Computed values

rutile NiF2 in P42/mnm | PET-OMATPES (a learned potential that was trained on r2SCAN), at its own relaxed structure and not DFT's | unit cell volume (Z = 2) 66.12 Å³ | volume per atom 11.02 Å³
LiNaP2Se4 in Cm | DFT-PBEsol | conventional cell volume 344.1 Å³ | number of formula units Z 2